Simulation summary

1. monoclinic Na2NiIO6 (P21/c, No. 14): r²SCAN+U density 4.95 g/cm³
2. tetragonal Ce4AuN4Br3 (P4mm, No. 99): r2SCAN density 7.18 g/cm³, E_coh 5.27 eV per atom
3. tetragonal TiNbC2 (P4/mmm, No. 123): r2SCAN density 6.37 g/cm³, E_coh 7.43 eV per atom, Fermi-level density of states 0.30 per eV per atom
4. monoclinic ordered Hg0.5Cd0.5O (C2/m, No. 12): r2SCAN density 8.83 g/cm³, energy relative to the most stable decomposition products -17 meV atom⁻¹, E_coh 2.66 eV per atom
5. rhombohedral NiMnS2 (R-3m, No. 166): r2SCAN density 4.77 g/cm³, energy relative to the most stable decomposition products 40 meV atom⁻¹, E_coh 4.21 eV per atom
6. rhombohedral W2Te3O15 (R-3c, No. 167): r2SCAN density 6.86 g/cm³, energy relative to the most stable decomposition products 17 meV atom⁻¹, E_coh 4.73 eV per atom
7. Ba3Pd4P4 (P1): r2SCAN density 5.50 g/cm³, E_coh 4.18 eV per atom, Fermi-level density of states 0.416 per eV per atom
8. cubic ZnTi2Se4 (Fd-3m, No. 227): r2SCAN density 5.16 g/cm³, energy relative to the most stable decomposition products 30 meV atom⁻¹, E_coh 4.18 eV per atom, Fermi-level density of states 0.44 per eV per atom
9. LiAg2SbS3 (Cc): r²SCAN+rVV10 density 4.97 g/cm³, E_coh 3.33 eV per atom
10. triclinic Mg2Hg3(AsO4)2 (P-1, No. 2): r²SCAN+rVV10 density 7.15 g/cm³, energy relative to the most stable decomposition products -3 meV atom⁻¹, E_coh 3.94 eV per atom
11. orthorhombic Ba2BiInS5 (Cmc21, No. 36): r2SCAN density 5.04 g/cm³, energy relative to the most stable decomposition products -17 meV atom⁻¹, E_coh 4.11 eV per atom [measured: density = 5.118 g/cm³ (single crystal, 293 K, X-ray density, single-crystal X-ray diffraction)]
12. rhombohedral RbYSe2 (R-3m, No. 166): r²SCAN+rVV10 density 4.57 g/cm³, energy relative to the most stable decomposition products -173 meV atom⁻¹, E_coh 4.69 eV per atom
13. orthorhombic YNiPb (Pnma, No. 62): r2SCAN density 9.31 g/cm³, E_coh 4.37 eV per atom, Fermi-level density of states 0.495 per eV per atom
14. triclinic CaBe2(BO3)2 (P-1, No. 2): r2SCAN density 2.80 g/cm³, energy relative to the most stable decomposition products 43 meV atom⁻¹, E_coh 6.46 eV per atom
15. monoclinic Li2In2GeSe6 (Cc, No. 9): r²SCAN+rVV10 density 4.63 g/cm³, energy relative to the most stable decomposition products 6 meV atom⁻¹, E_coh 3.44 eV per atom [measured: density = 4.642 g/cm³ (monoclinic, X-ray density)]
16. orthorhombic ScNi3B2 (Imma, No. 74): r2SCAN density 6.62 g/cm³, energy relative to the most stable decomposition products 0 meV atom⁻¹, E_coh 5.62 eV per atom, Fermi-level density of states 0.55 per eV per atom
17. cubic CaIrP (P213, No. 198): r2SCAN density 7.40 g/cm³, energy relative to the most stable decomposition products -92 meV atom⁻¹, E_coh 5.33 eV per atom, Fermi-level density of states 0.19 per eV per atom
18. hexagonal WO3 (P6mm, No. 183): r²SCAN+D4 density 6.37 g/cm³, energy relative to the most stable decomposition products 27 meV atom⁻¹ [measured: WO3 (P21/c): density = 7.13 g/cm³]
19. WBe5 (F-43m): r2SCAN density 6.73 g/cm³, energy relative to the most stable decomposition products 343 meV atom⁻¹, E_coh 4.33 eV per atom, Fermi-level density of states 0.48 per eV per atom
20. trigonal Bi2Se3 (P-3m1, No. 164): r²SCAN+rVV10 density 7.36 g/cm³, E_coh 3.07 eV per atom [measured: Bi2Se3 (R-3m): density = 7.7 g/cm³ (293 K), cohesive energy = 2.62 eV per atom (heats of formation)]
21. tetragonal CsNiCoF7 (P4mm, No. 99): r²SCAN+U density 4.31 g/cm³, energy relative to the most stable decomposition products 70 meV atom⁻¹
22. Sc2NiSi2 (C2/m): r2SCAN density 4.22 g/cm³, energy relative to the most stable decomposition products 3 meV atom⁻¹, E_coh 5.30 eV per atom, Fermi-level density of states 0.42 per eV per atom
23. KNaPt5Cu2 (R-3m): r2SCAN density 12.36 g/cm³, E_coh 4.49 eV per atom, Fermi-level density of states 0.44 per eV per atom
24. tetragonal Mg3TiCu2 (P4/nmm, No. 129): r2SCAN density 4.05 g/cm³, energy relative to the most stable decomposition products 30 meV atom⁻¹, E_coh 3.00 eV per atom, Fermi-level density of states 0.36 per eV per atom